Computed values

According to r2SCAN+U, CuFeSc2O6 in Amm2 has a total spin moment of 0.00 μB/formula unit.
At the r2SCAN+U level, Cu2MoO4 in P-1 shows a total spin moment of 0.00 μB/formula unit.
At the r²SCAN level, EuHCl in P4/nmm shows a total spin moment of 7.00 μB/formula unit.
At the r²SCAN level, europium cobalt phosphide (EuCo2P2) in I4/mmm (remark: the magnetic order is undecided) shows a total spin moment of 8.15 μB/formula unit.
At the PBEsol level, Li4Ag2Te3 in P-3m1 shows a total spin moment of 0.00 μB/formula unit.
At the r²SCAN level, yttrium molybdenum oxide (Y4Mo4O11) in Pbam shows a total spin moment of 0.00 μB/formula unit.
According to r²SCAN, cerium niobium oxide (CeNb3O9) in Pmma has a total spin moment of 0.00 μB/formula unit.
At the PBE level, intermetallic RhCo6Ni in Pm (remark: another spin order may be lower) shows a total spin moment of 11.09 μB/formula unit.
At the r2SCAN+D4 level, NOClF4 in I4/m shows a total spin moment of 0.00 μB/formula unit.
At the r2SCAN+rVV10 level, Cs2VTe2Se in C2/m shows a total spin moment of 0.00 μB/formula unit.
At the PBEsol level, intermetallic LiCuAl in P6_3/mmc shows a total spin moment of 0.00 μB/formula unit.
According to r²SCAN, magnesium scandium oxide (Mg6Sc2O9) in P-31m has a total spin moment of 0.00 μB/formula unit.
At the r2SCAN+rVV10 level, Cs2SnI4 in I4/mmm shows a total spin moment of 0.00 μB/formula unit.
At the r²SCAN level, Mn11Ge9N20 in I-4 shows a total spin moment of 3.00 μB/formula unit.
At the r2SCAN+rVV10 level, yttrium gold sulfide (YAu3S3) in P2/c shows a total spin moment of 0.00 μB/formula unit.
According to r²SCAN, intermetallic La6PtIn2 in P-62m has a total spin moment of 0.91 μB/formula unit.
According to r²SCAN, intermetallic Nb2Mn3Fe in P6_3/mmc has a total spin moment of 0.00 μB/formula unit.
At the HSE06 level, Cs3LiGe4O10 in P-42_1m shows a total spin moment of 0.00 μB/formula unit.
At the optB86b-vdW level, SnC2NH8I2Br in P1 shows a total spin moment of 0.00 μB/formula unit.
At the r²SCAN level, intermetallic Cr3Rh5 in Amm2 shows a total spin moment of 1.77 μB/formula unit.
At the r²SCAN level, calcium vanadium oxide (CaV2O4) in P2_1/m shows a total spin moment of 0.00 μB/formula unit.
At the PBE level, intermetallic MgSc2FeSn3 in Pnma shows a total spin moment of 0.00 μB/formula unit.
At the r²SCAN level, francium platinum oxide (Fr2Pt3O8) in C2/m shows a total spin moment of 0.00 μB/formula unit.
According to WC, intermetallic Fe2In3 in P-3m1 (remark: another spin order may be lower) has a total spin moment of 4.45 μB/formula unit.
According to r²SCAN, Y2O2Te in P-3m1 has a total spin moment of 0.00 μB/formula unit.
According to LDA, MnNi3Ga2 in P-3m1 (remark: other calculations of this phase find no net moment) has a total spin moment of 3.95 μB/formula unit.
At the r2SCAN+rVV10 level, intermetallic OsGa2 in Fddd shows a total spin moment of 0.00 μB/formula unit.
According to HSE06, strontium zirconium ruthenium oxide (Sr2ZrRuO6) in P4/mmm (remark: another spin order may be lower) has a total spin moment of 2.12 μB/formula unit.
At the r²SCAN level, RbZnBi in P63/mmc shows a total spin moment of 0.00 μB/formula unit.
At the r²SCAN level, TaCoGe in F-43m shows a total spin moment of 0.00 μB/formula unit.
At the PBE level, MnVF5 in C2/c shows a total spin moment of 0.00 μB/formula unit.
According to rSCAN, lanthanum neodymium oxide (LaNdO3) in P3m1 (remark: other calculations of this phase find no net moment) has a total spin moment of 3.0 μB/formula unit.